Simulation summary

Crystal & Space group & Case & Theory & Remark & Result \\
\hline
orthorhombic CaLa3Rh4O14 & Pmma & - & DFT-r2SCAN & the magnetic order is undecided & net spin moment 0.0 μB/atom \\
trigonal MgZn5S4Se2 & P3m1 & under an applied pressure of 2 GPa & DFT-r2SCAN & - & calculated energy gap 2.3 eV \\